DFT results

Compound	Symmetry	Functional	Remark	Result
Cu2BeSnTe4	I-4	r²SCAN + SOC	The undoped crystal's own electrons and holes change the coefficient by 10 μV/K or more up to 10¹⁸ per cm³ at 300 K, up to 10¹⁹ at 600 K and up to 10²⁰ at 900 K, and the second set's often at heavier doping and lower temperature too. Those values, of which some even have their sign reversed, hang on the gap, and on giving electrons and holes the same relaxation time. r2SCAN usually makes a gap too narrow. HSE06 gives these bands a gap of 0.57 eV	thermoelectric power of the undoped crystal at 300 K -83 μV K⁻¹; thermoelectric power of the undoped crystal at 600 K -53 μV K⁻¹; thermoelectric power of the undoped crystal at 900 K -28 μV K⁻¹
NaMgVCl<sub>6</sub>	P-31c, No. 163	r²SCAN + SOC	-	spin magnetisation 0.11 T
MnNi5	Cmmm	r²SCAN	-	formation energy -0.13 eV/atom
CaPd<sub>4</sub>	I4/m, No. 87	r²SCAN	-	Drude plasma frequency 2.96 eV; RMS Fermi velocity 3.96 ×10⁵ m/s; resistivity–mean free path product (ρλ) 23.8 ×10⁻¹⁶ Ω m²; minimum plasma frequency 2.92 eV; plasma frequency along the direction where it is highest 2.98 eV; product of resistivity and electron mean free path along the most favourable axis 22.9 ×10⁻¹⁶ Ω m²